{"compound": "monoclinic Y2SiO5(11-1) on a cubic Li3Sb(111) substrate", "method": "r2SCAN+rVV10 with HSE06 band edges", "valence band lineup (Y2SiO5 measured from Li3Sb) [eV]": -4.92, "conduction band lineup (Y2SiO5 measured from Li3Sb) [eV]": 0.61}
{"compound": "triclinic In4Sn3O12(01-1) on a cubic ScN(100) substrate", "method": "r2SCAN+rVV10 with HSE06 band edges", "valence band lineup (In4Sn3O12 measured from ScN) [eV]": -2.75, "conduction band lineup (In4Sn3O12 measured from ScN) [eV]": -0.89}
{"compound": "orthorhombic PbZrO3(001) on a monoclinic Al2O3(100) substrate", "method": "r2SCAN+rVV10 with HSE06 band edges", "valence band lineup (PbZrO3 measured from Al2O3) [eV]": 0.67, "conduction band lineup (PbZrO3 measured from Al2O3) [eV]": -2.44}
{"compound": "tetragonal BaHfN2(001) on a rock-salt MgO(100) substrate", "method": "r2SCAN+rVV10 with HSE06 band edges", "valence band lineup (BaHfN2 measured from MgO) [eV]": 1.76, "conduction band lineup (BaHfN2 measured from MgO) [eV]": -2.79}
{"compound": "Fd-3m ZnFe2O4(110) on Fm-3m HfO2(110)", "method": "r2SCAN+rVV10 with HSE06 band edges", "valence band lineup (ZnFe2O4 measured from HfO2) [eV]": 0.14, "conduction band lineup (ZnFe2O4 measured from HfO2) [eV]": -2.41}
{"compound": "cubic SrF2(110) on a delafossite CuCrO2(01-12) substrate", "method": "r2SCAN+rVV10 with HSE06 band edges", "valence band lineup (SrF2 measured from CuCrO2) [eV]": -4.21, "conduction band lineup (SrF2 measured from CuCrO2) [eV]": 1.60}
{"compound": "tetragonal Ba4As2O(001) on a rhombohedral CaCO3(10-14) substrate", "method": "r2SCAN+rVV10 with HSE06 band edges", "valence band lineup (Ba4As2O measured from CaCO3) [eV]": 3.60, "conduction band lineup (Ba4As2O measured from CaCO3) [eV]": -2.40}
{"compound": "spinel ZnRh2O4(100) on a cubic Si(100) substrate", "method": "r2SCAN+rVV10 with HSE06 band edges", "valence band lineup (ZnRh2O4 measured from Si) [eV]": -1.47, "conduction band lineup (ZnRh2O4 measured from Si) [eV]": 0.35}